Simulation summary

orthorhombic SiS2 (Ibam); PET-OMAD-S+D3(BJ) (machine-learned potential); unit-cell volume 266.1 Å³; number of atoms in the cell 12
Mg2Pt3Al (P4/mmm); GGA-PBE; conventional cell volume (Z = 1) 93.18 Å³
α-CoI2 (P-3m1); PBE+D3; unit cell volume (Z = 1) 79.08 Å³
HfZrS4 (C2/m); PBE+D3(BJ); unit cell volume 519.6 Å³; number of atoms in the cell 24
BAlAs2 (P3m1); GGA-PBE; unit cell volume (Z = 1) 74.61 Å³
TaV3Mo4 (Pmmm); HSE; unit cell volume 117.9 Å³; number of atoms in the cell 8; volume per atom 14.73 Å³
LaBS3 (C2/m); PET-OMAD-S (machine-learned potential); volume of the unit cell (Z = 4) 386.0 Å³
RaIrPtO6 (P-31c); GAM (remark: doubtful); cell volume V 294.4 Å³; number of atoms in the cell 18
Sr16AcBi7Sc7PaO48 (P-1); HSE; unit cell volume (Z = 1) 1130 Å³; volume per atom 14.12 Å³
AgSnN (P6_3mc); r²SCAN; volume of the conventional unit cell (Z = 2) 98.63 Å³
BaSrAl2O5 (P4/mmm); r²SCAN; unit cell volume 112.4 Å³; number of atoms in the cell 9
VTaNbC3 (Imm2); PET-OMat-S (machine-learned potential); cell volume V 127.9 Å³; number of formula units Z 2